[r2SCAN meta-GGA] Al₂GaO₆Sc (R3, no. 146): volume of the unit cell (hexagonal axes, 30 atoms) = 286.2 Å³
[PBEsol+D3(BJ)-ATM] AlBGaN₃ (Imm2, no. 44): unit-cell volume = 107.6 Å³, number of formula units Z = 2, volume per atom = 8.967 Å³
[HSE06 hybrid DFT] K₂O₃Zr (Cmmm, no. 65): conventional cell volume = 193.3 Å³, number of atoms in the cell = 12
[DFT (PBE)] B₂ErNi₂ (C2/c, no. 15): unit-cell volume = 244.8 Å³, number of formula units Z = 4
[r2SCAN+rVV10] AsBaCoO₆ (P312, no. 149): cell volume V (Z = 1) = 119.0 Å³
[r2SCAN meta-GGA] AlLaPd₂Zn (P4/nmm, no. 129): cell volume = 195.8 Å³, number of formula units Z = 2, volume per atom = 19.58 Å³
[HISS] LaHfCu2 (P4/mmm): conventional cell volume (Z = 1) = 82.09 Å³, volume per atom = 20.52 Å³
[MS-PBEl] HfZrNi2Au2Al2 (P3m1): volume of the conventional unit cell = 130.0 Å³, number of formula units Z = 1, volume per atom = 16.26 Å³